* intermetallic HfFe3Co8Ga4 (R-3m, no. 166): r²SCAN+DMFT at 600 K with a fixed double counting smaller of the magnetic-ion shares of the valence and conduction band edge states in DMFT, taken as 0 when no gap exists or a wide band sets it 0.00 %, average long-lived magnetic moment of the Fe atoms from DMFT 2.61 μB
* MnV5N3 (Cm), j: 0.7, double counting: following, bands: pbesol, kelvin: 600: PBEsol+DMFT at 600 K with J = 0.7 eV smaller of the magnetic-ion shares of the valence and conduction band edge states in DMFT, taken as 0 when no gap exists or a wide band sets it 0.00 %